First-principles data

Ba2Cd2As3 (C2/m); r2SCAN+rVV10; effective hole mass parallel to b: 0.19 mₑ; hole mass 4° off the ab-plane normal: 0.58 mₑ; hole mass 4° off the a-axis: 6.4 mₑ
amorphous Ge35Sn12S53; r2SCAN with HSE06's shift (remark: a learned potential made the glass); index of refraction (n) for 1550 nm light: 2.950
Ga3Al7 (C2/m); r2SCAN; E_form: 0.06 eV per atom
Co4Si (I4/m, No. 87), spins parallel; LDA; net spin moment: 0.81 μB per atom
InTlFr2F6 (Fm-3m, No. 225); r2SCAN; Tl 6s orbital occupancy per atom: 1.9; occupied Tl 6s band centre relative to the VBM: -2.00 eV; Tl 6p orbital occupancy per atom: 0.5; occupied Tl 6p band centre relative to the VBM: -3.85 eV; In 5s orbital occupancy per atom: 0.4; occupied In 5s band centre relative to the VBM: -5.39 eV
Ni4Zn5As4 (P-43m), (211) surface, no spin; r2SCAN; surface formation energy: 0.60 J m-2
Ca4GeN4 (P21/c, No. 14), O_N, site 4e at 0.09 0.75 0.51, in the growth that favours it most; r2SCAN with HSE06 band edges; E_form at the VBM (q = +1): -0.75 eV; E_form at the VBM (q = 0): 1.68 eV; E_form at the VBM (q = -1): 4.48 eV
LaZn2GaAl (Imm2); r2SCAN; average volume per atom: 19.6 A^3/atom
Ti3Zn2N (P4132); PET-MAD-S 1.6 (machine-learned potential); polycrystalline P-wave velocity: 6.900 km s⁻¹; transverse wave speed cT in a polycrystalline solid: 4.067 km s⁻¹; ΘD (elastic): 569.0 K
PbSb2O6 (P-31m, No. 162), at 600 K; r2SCAN; frequency ω at which the normalized cumulative κL of 100 nm grains reaches 50%: 121 cm⁻¹; frequency ω at which the normalized cumulative κL of 100 nm grains reaches 90%: 331 cm⁻¹
Ag2GaAlTe4 (I-4), Si on Al's site, in the growth that favours it most; r2SCAN+rVV10 with HSE06 band edges (remark: further charges may be stable); midgap formation energy: 0.70 eV
Au8Zn2Ga (C2/m); r2SCAN; Au 5d orbital occupancy per atom: 9.7; occupied Au 5d band centre relative to EF: -4.69 eV; Zn 3d orbital occupancy per atom: 10; occupied Zn 3d band centre relative to EF: -7.76 eV; Ga 4s orbital occupancy per atom: 1.4; occupied Ga 4s band centre relative to EF: -6.69 eV
CaLaMgAl2Si3O12(OH) (P21/m); r2SCAN (remark: without LO-TO splitting); ω_max(Γ): 3314 cm⁻¹
Ru5Mn24 (C2, No. 5); r2SCAN; E_form: -0.02 eV per atom
BiSc2TaO8 (Cmmm); r2SCAN; electron effective mass: 0.45 mₑ
Mg3NiPt12 (P4/mmm); r2SCAN; abs(m_spin) on Ni (SOC): 0.95 μ_B
Cu2Se3S (Pm, No. 6); r2SCAN; bulk modulus B0: 75 GPa
β-PbTeO3, Tl_Pb; r2SCAN with HSE06 band edges; (1+/1-) level relative to the valence band maximum: 1.33 eV; (1+/1-) level's depth below the conduction band minimum: 2.49 eV
Mo2InLiO8 (C2/c, No. 15); r2SCAN; EFG Vzz (Li): -0.03 ×10²¹ V/m²; EFG asymmetry parameter η at the Li site: 0.73; magnitude of the Li quadrupole coupling constant: 0.029 MHz; highest Li NQR frequency: 0.016 MHz; EFG Vzz (In): 4.79 ×10²¹ V/m²; EFG asymmetry parameter η at the In site: 0.61
Cd3SeS2 (Fdd2, No. 43); r2SCAN+rVV10; electron effective mass: 0.14 mₑ
Cu5ZnO8 (F-43m); r2SCAN; energy above the hull (EAH): 21 meV/atom; crystal binding energy relative to isolated atoms: 3.90 eV per atom; ρ: 6.06 g/cm^3
Hf3Si2 on an InAlAs2(001) substrate; r2SCAN; areal energy density of the interface: 0.37 J m-2
Sn3ZnTi12 (Pmmm, No. 47); r2SCAN; average Bader volume of Ti: 14.5 Å³; average Bader volume of Zn: 22.6 Å³; average Bader volume of Sn: 28.4 Å³
half-Heusler CuMgSb (F-43m, No. 216), on the lattice of MgRhSb; PBEsol; lowest optical-branch frequency at the BZ center (negative for an imaginary mode): 163.6 cm⁻¹
low-temperature WLa2O6; r2SCAN; average Bader volume of La: 17.9 Å³; average Bader volume of W: 8.8 Å³; average Bader volume of O: 13.4 Å³
Sc3AlO (Pm-3m), on the lattice of Sc3GaO; HSE06; calculated band-gap energy: 0.00 eV
rock-salt EuSe (Fm-3m); r2SCAN+rVV10; net spin moment: 3.50 μB per atom [measured: saturation moment per atom 3.5 μB]
Pb2TeBr2 (R-3m, No. 166), on the lattice of Pb2SeBr2; HISS; calculated band-gap energy: 2.40 eV
MnNH·NH3 (P21/c, No. 14); r2SCAN+rVV10; shear modulus G: 16 GPa; E-modulus: 39 GPa
La2Cr2O3Se2 (I4/mmm); r2SCAN (remark: not the ground state); near-Fermi-level density of states (DOS, window half-width ≈ 0.2 eV): 0.259 states/eV per atom; spin polarisation of the electronic states near the Fermi level: 100 %; max. atomic spin moment ms: 3.297 μ_B
Sb2TeSe2 (R-3m, No. 166); HSE06+D3; E_form: -0.19 eV per atom
KLiCrCl6 (C2); r2SCAN+U+rVV10; magnetic ordering (Curie) temperature: 42 K; T_MFA: 70 K; Curie-Weiss temperature θCW: 70 K; bandwidth of the spin-wave dispersion: 30 meV; quadratic spin-wave dispersion coefficient: 61 meV Å²; exchange stiffness coefficient: 0.21 pJ/m